Computed values

Task: estimate the r2SCAN with the coupling to phonons result for Ti4CO (I-4m2).
Answer: γ (r2SCAN) 10.81 mJ/(mol K²)

Q: What does r2SCAN with the coupling to phonons give for AuSn3Sr3 (C2/m)?
A: The γ (r2SCAN) is 5.84 mJ/(mol K²).

Q: What does r2SCAN with the coupling to phonons give for AlLaZn10 (I41/amd)?
A: The γ (r2SCAN) is 12.70 mJ/(mol K²).

Q: What does r2SCAN with the coupling to phonons give for BHf3N2 (Immm)?
A: The γ (r2SCAN) is 4.21 mJ/(mol K²).

Q: What does r2SCAN with the coupling to phonons give for Sr4CaAl9 (R-3m)?
A: The γ (r2SCAN) is 18.30 mJ/(mol K²).

Q: What does r2SCAN with the coupling to phonons give for AsSc4Se3 (Pm-3m)?
A: The γ (r2SCAN) is 14.69 mJ/(mol K²).

Q: What does r2SCAN with the coupling to phonons give for Bi2La (Pnnm)?
A: The γ (r2SCAN) is 4.24 mJ/(mol K²).

Q: What does r2SCAN with the coupling to phonons give for In11S16 (R-3m)?
A: The γ (r2SCAN) is 12.07 mJ/(mol K²).

Task: estimate the r2SCAN with the coupling to phonons result for B7IrSc3 (Cmcm).
Answer: γ (r2SCAN) 7.17 mJ/(mol K²)

Task: estimate the r2SCAN with the coupling to phonons result for Ag3Pt (Pm-3m).
Answer: γ (r2SCAN) 3.35 mJ/(mol K²)

Task: estimate the r2SCAN with the coupling to phonons result for ScTi2N2 (Immm).
Answer: γ (r2SCAN) 10.02 mJ/(mol K²)

Task: estimate the r2SCAN with the coupling to phonons result for B7ReTb3 (Cmcm).
Answer: γ (r2SCAN) 13.83 mJ/(mol K²)